Calculated properties

formula, symmetry, theory, result
ZrTiO4, Pnnm, r2SCAN+rVV10, conventional cell volume (24 atoms) 306.2 Å³; volume per atom 12.76 Å³
HgSnSeTe, P63mc, LDA, unit cell volume 243.2 Å³; number of formula units Z 2